DFT-HSE06 gives an oxygen divacancy in anatase (TiO2) a net spin moment (charge +4) of 0 μB.

DFT-HSE06 predicts that interstitial H adjacent to P substituting for N in α-GaN has a net spin moment (charge +1) of 0 μB and a net spin moment (charge -1) of 0 μB.

DFT-HSE06 predicts that an O vacancy defect adjacent to S substituting for O in B4 ZnO has a net spin moment (charge +2) of 0 μB and a net spin moment (charge 0) of 0 μB.

DFT-HSE06 predicts that Al substituting for Ge adjacent to Al substituting for Ge in rutile GeO2 has a net spin moment (charge 0) of 2 μB, a net spin moment (charge -1) of 1 μB and a net spin moment (charge -2) of 0 μB.

DFT-HSE06 predicts that La on Al's site next to interstitial H in α-Al2O3 [R-3c] has a net spin moment (charge +2) of 1 μB, a net spin moment (charge +1) of 0 μB and a net spin moment (charge -1) of 0 μB.

DFT-HSE06 gives an oxygen–hafnium divacancy in ordered Hf0.5Zr0.5O2 [#7] (ordered alloy structure) (remark: v_Hf–v_O(-6) may not be converged) a net spin moment (charge -6) of 0 μB.

DFT-HSE06 gives antisite N on the B sublattice adjacent to antisite B on the N sublattice in h-BN a net spin moment (charge +1) of 1 μB, a net spin moment (charge 0) of 0 μB and a net spin moment (charge -2) of 0 μB.

DFT-HSE06 gives an As vacancy defect adjacent to Cu substituting for Ga in ZB GaAs (remark: the host may rearrange around Cu_Ga–v_As(-3)) a net spin moment (charge -3) of 0 μB.

DFT-HSE06 gives W substituting for In adjacent to C substituting for O in cubic In2O3 (remark: a level of C_O–W_In may be missing) a net spin moment (charge +3) of 0 μB and a net spin moment (charge +1) of 0 μB.

DFT-HSE06 gives Sc substituting for Zr adjacent to Mg substituting for Zr in monoclinic ZrO2 [#14] (remark: the host may rearrange around Mg_Zr–Sc_Zr(0)) a net spin moment (charge 0) of 1 μB.

DFT-HSE06 predicts that antisite C on the Si sublattice adjacent to antisite C on the Si sublattice in zinc-blende SiC has a net spin moment (charge +2) of 0 μB, a net spin moment (charge +1) of 1 μB and a net spin moment (charge 0) of 0 μB.

DFT-HSE06 gives a fluorine–calcium divacancy in cubic CaF2 [#225] (remark: the host may rearrange around v_Ca–v_F(+1)) a net spin moment (charge +1) of 0 μB.

DFT-HSE06 predicts that interstitial H adjacent to a Te vacancy defect in zinc-blende ZnTe (remark: the host may rearrange around v_Te–H_i(-1); v_Te–H_i can rearrange into a lower defect) has a net spin moment (charge -1) of 0 μB.

DFT-HSE06 predicts that a Ga vacancy defect adjacent to Zn substituting for Ga in GaSb-I (remark: the host may rearrange around Zn_Ga–v_Ga(0)) has a net spin moment (charge 0) of 0 μB.

DFT-HSE06 gives substitutional N adjacent to substitutional Au in diamond cubic Si (remark: another spin is within 0.1 eV) a net spin moment (charge 0) of 2 μB.

DFT-HSE06 gives Be substituting for Ga adjacent to Be substituting for Ga in β-Ga2O3 [#12] (remark: the host may rearrange around Be_Ga–Be_Ga(+2)) a net spin moment (charge +2) of 2 μB.

DFT-HSE06 predicts that interstitial H adjacent to interstitial H in hafnon (HfSiO4) has a net spin moment (charge +2) of 0 μB, a net spin moment (charge 0) of 0 μB and a net spin moment (charge -2) of 0 μB.

DFT-HSE06 predicts that a Si vacancy defect adjacent to Sb substituting for Si in zinc-blende Si0.5Ge0.5 [#216] (ordered alloy structure) (remark: Sb_Si–v_Si(-2) can rearrange into a lower defect; Sb_Si–v_Si can rearrange into a lower defect) has a net spin moment (charge -2) of 1 μB.

DFT-HSE06 gives Mo substituting for W in tungstenite (WS2) [#194] a net spin moment (charge 0) of 0 μB.

DFT-HSE06 predicts that C substituting for N adjacent to B substituting for Al in 2H-AlN has a net spin moment (charge +2) of 1 μB, a net spin moment (charge 0) of 1 μB and a net spin moment (charge -1) of 0 μB.

DFT-HSE06 predicts that Mg on Hf's site next to Ta on Hf's site in HfO2 [Pca21] (remark: the host may rearrange around Mg_Hf–Ta_Hf(+2); a lower state of Mg_Hf–Ta_Hf(+2) may be missing) has a net spin moment (charge +2) of 1 μB.

DFT-HSE06 gives Ge substituting for Si adjacent to B substituting for Si in β-Si3N4 (remark: some electrons of B_Si–Ge_Si(-3) may be the host's own) a net spin moment (charge -3) of 0 μB.

DFT-HSE06 gives Cd on In's site next to Cd on In's site in zinc-blende InP [F-43m] (remark: the host may rearrange around Cd_In–Cd_In(+1)) a net spin moment (charge +1) of 1 μB.

DFT-HSE06 predicts that interstitial H adjacent to interstitial H in low quartz (SiO2) (remark: H_i–H_i(+2) is lower with its parts further apart) has a net spin moment (charge +2) of 0 μB.